Calculated properties

At the r²SCAN level, CuAgAu4Zn2 in R-3m shows a volume-normalised absorption cross-section of a small spherical particle in water over 400–700 nm of 28 μm²/μm³ and a volume-normalised absorption cross-section of a small spherical particle in water over 700–1350 nm of 0.59 μm²/μm³. According to HSE06 + SOC, holes in La2AgGaS5 in Cmc21 has a S at carrier concentration 1e+18 cm⁻³ and T = 600 K of 766 μV/K, a S at carrier concentration 1e+19 cm⁻³ and T = 600 K of 568 μV/K, a S at carrier concentration 1e+20 cm⁻³ and T = 600 K of 370 μV/K and a S at carrier concentration 1e+21 cm⁻³ and T = 600 K of 180 μV/K. According to r2SCAN+U+rVV10, CsTiBr4 in C2/c has a ΔE_f of -1.62 eV/atom. At the r²SCAN level, Ti3Pd4As4 in I-42m shows an average net Bader charge per Ti atom of 1.54 e, an average net Bader charge per Pd atom of -0.68 e and an average net Bader charge per As atom of -0.48 e. According to HSE, Ba5Bi3O in Fmmm has a computed band gap of 0.38 eV. At the HSEsol level, orthorhombic YFO shows a spin moment per Fe atom of 3.95 μB. According to r2SCAN+rVV10, Ba2ZnZrS5 in Cmc21 has an average net Bader charge per Ba atom of 1.48 e, an average net Bader charge per Zn atom of 0.91 e, an average net Bader charge per Zr atom of 2.21 e and an average net Bader charge per S atom of -1.22 e. At the r2SCAN+rVV10 level, MnPt2Se6 in C2/m shows a ΔE_f of -0.50 eV/atom. According to r²SCAN, Ca5LaZn6 in Cmmm has a ΔE_f of -0.26 eV/atom. At the HSE level, Cl replacing Te in zinc telluride (remark: the host may rearrange around Cl_Te(-1)) shows a total magnetisation (charge state -1) of 0 μB. According to GGA-PBEsol, MnCoPd2Ni2 in P2/m has a N(E) within ~0.2 eV of E_F of 1.111 states/eV per atom, a spin polarisation near the Fermi level of -26.72 %, an isotropic shear modulus μ (Hill approximation) of 71.86 GPa, a modulus of elasticity (Hill average) of 190.9 GPa, a max. atomic spin moment m_s of 3.226 μB and a Hill-averaged Poisson ratio of 0.328. At the r²SCAN level, Sn2Ge2O7 in P-1 shows a m_h* at 4° from [1−10] of 5.4 m_0, a m_h* at 24° from [110] of 26 m_0 and a hole band mass in a direction inclined at 14° to [001] of 38 m_0. According to LAK, Ge7Si2C3 in P3m1 has a ΔE_f of 0.56 eV/atom. At the r2SCAN+U level, NiSeO3·2H2O in P21/c shows a hull distance of 0.0 meV per atom and a density of 3.53 g/cc. As measured, it has a density of 3.51 g/cm³ (ahlfeldite, calculated from X-ray cell). At the r2SCAN+rVV10 level, C14H18N4O12Zn in P-1 shows a bulk modulus of 20 GPa. At the r²SCAN level, Sr8RhPdAu2 in P2/m shows an average net Bader charge per Sr atom of 1.14 e, an average net Bader charge per Rh atom of -2.68 e, an average net Bader charge per Pd atom of -2.25 e and an average net Bader charge per Au atom of -2.10 e. At the r²SCAN level, BaSr3Zr4O12 in Pm shows a vibrational contribution to the free energy at 50 K of 55 meV per atom, a vibrational contribution to the free energy at 100 K of 52 meV per atom, a vibrational contribution to the free energy at 200 K of 41 meV per atom, a vibrational contribution to the free energy at 298 K of 20 meV per atom, a vibrational contribution to the free energy at 600 K of -81 meV per atom and a vibrational contribution to the free energy at 1000 K of -271 meV per atom. According to r2SCAN with HSE06 band edges, the Al vacancy in La4Al2O9 in P21/c (4e Wyckoff site, (x, y, z) = (0.15, 0.19, 0.62)) has a number of unpaired electrons (q = +2) of 1, a number of unpaired electrons (q = +1) of 0.00, a number of unpaired electrons (q = 0) of 1, a number of unpaired electrons (q = -1) of 0.00 and a number of unpaired electrons (q = -3) of 0.00. At the r2SCAN+rVV10 level, C10H6BrNO2 in P-1 shows an elastic modulus c45 of -4.7 GPa, an elastic modulus c46 of -3.2 GPa and an elastic modulus c56 of 3.1 GPa. According to r²SCAN, Ti2Co3Ir3 in Pmmm has a Ti 3d PDOS at E_F (states/eV/Ti atom) of 0.41, a Co 3d PDOS at E_F (states/eV/Co atom) of 0.70 and an Ir 5d PDOS at E_F (states/eV/Ir atom) of 0.52. According to r²SCAN, Sr2CuPdO4 in P4/mmm has an elastic modulus c11 of 305 GPa, an elastic modulus c12 of 116 GPa, an elastic modulus c13 of 48.4 GPa, an elastic modulus c33 of 163 GPa, an elastic modulus c44 of 47.9 GPa and an elastic modulus c66 of 94.8 GPa. According to r²SCAN, ScRh2Pt in P4/mmm has a plasma frequency ω_p of 6.08 eV, a root mean square (RMS) electron velocity on the Fermi surface of 5.23 ×10⁵ m/s, a product of electrical resistivity ρ and carrier mean free path λ of 7.46 ×10⁻¹⁶ Ω m², a minimum unscreened plasma frequency of 5.99 eV, a largest principal value of ω_p of 6.25 eV and an electrical resistivity times electron mean free path (ρ·λ) for transport along the best axis of 7.39 ×10⁻¹⁶ Ω m². According to r²SCAN, PbZrO3 in R-3 has a magnetic moment of 0.00 μB per atom. At the r²SCAN level, Li3YSe3 in R-3 shows an elastic modulus c15 of -3.6 GPa.